Computed values

Ru2LaSb2 [I4/mmm, #139]; DFT (r2SCAN); distance to the convex hull 102 meV/atom; cohesive energy per atom 4.92 eV per atom; total DOS at the Fermi energy 0.44 per eV per atom; unrenormalised electronic heat capacity coefficient 5.20 mJ/(mol K²); mass density 8.81 g/cm^3; formation energy per atom including spin-orbit coupling -0.594 eV per atom
ZnNiCo2Sc4 [R-3m, #166], uniaxially strained by +1.5% along [1-100]; PBEsol+DMFT; linear specific heat coefficient γ 20.368 mJ/(mol K²)
ZnAuCa [Imm2, #44]; DFT (r2SCAN); distance to the convex hull 21 meV/atom; cohesive energy per atom 2.96 eV per atom; total DOS at the Fermi energy 0.50 per eV per atom; unrenormalised electronic heat capacity coefficient 3.54 mJ/(mol K²); mass density 7.81 g/cm^3; formation energy per atom including spin-orbit coupling -0.650 eV per atom
AlAsO4 [P3_121, #152]; r2SCAN, harmonic; first phonon band gap edge ratio from r2SCAN (upper/lower, 1 when there is no gap) 1.09; zero-point energy (r2SCAN) 86.6 meV/atom; phonon entropy at 298 K calculated with r2SCAN 105.0 J/(mol K)
Co2NiAl4 [R3m]; PBEsol+DMFT; linear specific heat coefficient γ 19.117 mJ/(mol K²)
Ta3B2 [P4/mbm, #127]; r2SCAN, harmonic, at constant volume; CV(298 K) from r2SCAN harmonic phonons 100.0 J/(mol K)
PaCl5 [C2/c, #15]; r2SCAN+rVV10; heat capacity Cv at 50 K 62.4 J/(mol K); heat capacity Cv at 100 K 99.6 J/(mol K); heat capacity Cv at 200 K 130.2 J/(mol K); heat capacity Cv at 298 K 139.8 J/(mol K); heat capacity Cv at 600 K 147.0 J/(mol K); heat capacity Cv at 1000 K 148.8 J/(mol K)
Mg3PdAl3Ge2 [P-62m]; DFT (r2SCAN); distance to the convex hull 22 meV/atom; cohesive energy per atom 3.47 eV per atom; total DOS at the Fermi energy 0.18 per eV per atom; unrenormalised electronic heat capacity coefficient 3.87 mJ/(mol K²); mass density 4.27 g/cm^3
CeGdPt6 [P4/mmm]; DFT (r2SCAN); distance to the convex hull 0.0 meV/atom; cohesive energy per atom 6.28 eV per atom; total DOS at the Fermi energy 0.43 per eV per atom; unrenormalised electronic heat capacity coefficient 8.08 mJ/(mol K²); mass density 17.29 g/cm^3; formation energy per atom including spin-orbit coupling -0.979 eV per atom
CrNaSe2 [R-3m, #166]; DFT (r2SCAN); S_vib(50 K) 10.8 J/(mol K); S_vib(100 K) 41.6 J/(mol K); S_vib(200 K) 95.2 J/(mol K); S_vib(298 K) 131.6 J/(mol K); S_vib(600 K) 199.2 J/(mol K); S_vib(1000 K) 250.0 J/(mol K)
ScY5P6 [C2/m, #12]; DFT (r2SCAN); distance to the convex hull 17 meV/atom; cohesive energy per atom 5.57 eV per atom; total DOS at the Fermi energy 0.08 per eV per atom; unrenormalised electronic heat capacity coefficient 2.3 mJ/(mol K²); mass density 4.20 g/cm^3
Sc2Ru5P3 [Cmc21]; DFT (r2SCAN); distance to the convex hull 76 meV/atom; cohesive energy per atom 5.84 eV per atom; total DOS at the Fermi energy 0.42 per eV per atom; unrenormalised electronic heat capacity coefficient 9.9 mJ/(mol K²); mass density 8.08 g/cm^3
Ir3Mn [P6_3/mmc, #194]; PBEsol+DMFT (remark: not the ground state); linear specific heat coefficient γ 19.972 mJ/(mol K²)
Pt3PdGe4 [Pm, #6]; DFT (r2SCAN); distance to the convex hull 0.0 meV/atom; cohesive energy per atom 5.05 eV per atom; total DOS at the Fermi energy 0.25 per eV per atom; unrenormalised electronic heat capacity coefficient 4.64 mJ/(mol K²); mass density 12.46 g/cm^3; formation energy per atom including spin-orbit coupling -0.443 eV per atom
VMo3Se3Te5 [P3m1, #156]; PBEsol+DMFT; linear specific heat coefficient γ 22.25 mJ/(mol K²)
Yb2AsI [R-3m, #166]; r2SCAN+rVV10; distance to the convex hull 0.0 meV/atom; cohesive energy per atom 3.84 eV per atom; total DOS at the Fermi energy 0.59 per eV per atom; unrenormalised electronic heat capacity coefficient 5.60 mJ/(mol K²); mass density 8.07 g/cm^3; formation energy per atom including spin-orbit coupling -1.559 eV per atom
PtCu2F6 [C2/c, #15]; r2SCAN+U+rVV10; distance to the convex hull 114 meV/atom; total DOS at the Fermi energy 0.27 per eV per atom; unrenormalised electronic heat capacity coefficient 5.76 mJ/(mol K²); mass density 6.56 g/cm^3; formation energy per atom including spin-orbit coupling -1.573 eV per atom
PbLu2S4 [Pnma], element: Pb; r2SCAN, harmonic; first phonon band gap edge ratio from r2SCAN (upper/lower, 1 when there is no gap) 1.02; zero-point energy (r2SCAN) 30.7 meV/atom; phonon entropy at 298 K calculated with r2SCAN 256.2 J/(mol K); mean vibration frequency of lead atoms with the r²SCAN meta-GGA 50 cm^-1; ⟨F⟩_Pb (r²SCAN) 41 N/m; RMS displacement of Pb along one axis at 0 K (r2SCAN) 0.045 Å
AlNi5Se2 [I4/mmm, #139], +2.25% equibiaxial strain in (001), other strain components zero; PBEsol+DMFT; linear specific heat coefficient γ 13.344 mJ/(mol K²)
Mg3Nb2 [R-3m]; PBEsol+DMFT; linear specific heat coefficient γ 10.985 mJ/(mol K²)
PdNi2O4 [Cmmm, #65]; r2SCAN+U; S_vib(50 K) 4.9 J/(mol K); S_vib(100 K) 23.8 J/(mol K); S_vib(200 K) 74.9 J/(mol K); S_vib(298 K) 122.5 J/(mol K); S_vib(600 K) 227.5 J/(mol K); S_vib(1000 K) 312.2 J/(mol K)
Au2Pt7Y3 [R-3m, #166]; DFT (r2SCAN); distance to the convex hull 80 meV/atom; cohesive energy per atom 5.84 eV per atom; total DOS at the Fermi energy 0.54 per eV per atom; unrenormalised electronic heat capacity coefficient 15.1 mJ/(mol K²); mass density 14.96 g/cm^3; formation energy per atom including spin-orbit coupling -0.920 eV per atom
Y3FeNi [C2/m], double counting: fixed, bands: r2scan, kelvin: 600; r2SCAN+DMFT at 600 K with a fixed double counting; magnetic-ion PDOS normalized to the total DOS at the poorer DMFT gap edge (0 when the gap is absent or determined by a wide band) 0.00 %; electronic heat capacity coefficient by DMFT 17.0 mJ/(mol K²)
IrRu2CoSc2 [C2/m, #12]; PBEsol+DMFT; linear specific heat coefficient γ 21.762 mJ/(mol K²)